Simulation summary

| crystal | space group | theory | result |
|---|---|---|---|
| Na3Np2HfS6 | C2/m | DFT-r2SCAN | states at the Fermi level per eV per atom of its element (Np 6d) 0.69; states at the Fermi level per eV per atom of its element (Np 5f) 0.19; states at the Fermi level per eV per atom of its element (Hf 5d) 1.16; states at the Fermi level per eV per atom of its element (S 3p) 0.072 |
| Ti6Os7Al16 | Fm-3m | DFT-r2SCAN | states at the Fermi level per eV per atom of its element (Ti 3d) 1.26; states at the Fermi level per eV per atom of its element (Os 5d) 0.56; states at the Fermi level per eV per atom of its element (Al 3p) 0.19 |